Calculated properties

compound & symmetry & functional & average DOS within approximately ±0.2 eV of the Fermi level [states/eV per atom] & average Fermi velocity [10⁵ m/s] \\
\hline
TaMoC2 & P-3m1 & DFT (PBE) & 0.586 & 3.788 \\